Simulation summary

According to r2SCAN meta-GGA, monoclinic Y3Si3O10F (space group P21/c) has a compression modulus of 130 GPa.